First-principles data

compound, space group, case, functional, result
2D heterostructure SbI3/SnS, -, -, r2SCAN+rVV10 with HSE06 band edges, conduction-band offset (SbI3 minus SnS) -1.023 eV
In4PAs3, "R-3m, rhombohedral", -, MACE-MPA-0 (machine-learned potential), volume per atom 22.8 Å³/atom
Zr2NbVC2N2, "P2/m, monoclinic", 2 + 2 superlattice, PBEsol+DMFT, calculated energy gap 0.00 eV
RbCdSbBr6, "P312, trigonal", -, r²SCAN, ρ 3.850 g/cm³; mean nearest-neighbour distance 2.867 Å; lattice constant a 7.240 Å; c-axis lattice parameter 7.592 Å; avg. distance from Br to its 2 NNs 2.807 Å